Simulation summary

compound  symmetry  method  result
CoNiY6  Pmc21  DFT-r2SCAN  volume of the unit cell 421.6 Å³; number of atoms in the cell 16
AlRh4Zn3  I4/mmm  DFT-HSE06  volume of the unit cell 212.6 Å³; number of atoms in the cell 16; volume per atom 13.29 Å³
L12 MnPt3  -  PET-OMat-S (machine-learned potential)  volume of the unit cell 60.35 Å³; number of atoms in the cell 4
zinc-blende GeSi  -  DFT (LDA)  volume of the unit cell 167.5 Å³; number of formula units Z 4
AlCaHSn  P3m1  PET-OMat-S+D3(BJ) (machine-learned potential)  volume of the unit cell 79.11 Å³; number of formula units Z 1; volume per atom 19.78 Å³
As2S2SnTe2  I-4m2  PET-OMAD-S (machine-learned potential)  volume of the unit cell 340.2 Å³; number of atoms in the cell 14
O13Si4V4  P-1  r²SCAN+U  volume of the unit cell 472.5 Å³; number of formula units Z 2
RhRu5  Cmmm  r²SCAN+SOC  volume of the unit cell (12 atoms) 162.9 Å³
BrCs2F6Pb  C2/m  r²SCAN+rVV10  volume of the unit cell 920.0 Å³; number of formula units Z 4
Tl10Hf5O2F30  P-1  r²SCAN+rVV10  volume of the unit cell 773.1 Å³; number of atoms in the cell 47
CsSrTeCl  P4/nmm  DFT-r2SCAN  volume of the unit cell (Z = 2) 314.9 Å³
Hf7ZrO16  P-1  DFT-r2SCAN  volume of the unit cell 555.4 Å³; number of atoms in the cell 48
GeSc2Te4  I-4m2  MACE-MPA-0 (machine-learned potential)  volume of the unit cell 414.8 Å³; number of atoms in the cell 14
MgZnO2  P4/mmm  DFT (LDA)  volume of the unit cell 37.09 Å³; number of formula units Z 1
Ca5Se6Sr  P-62m  DFT-r2SCAN  volume of the unit cell 328.4 Å³; number of atoms in the cell 12
CHf  R3m  DFT-PBEsol  volume of the unit cell (hexagonal axes, Z = 21) 649.7 Å³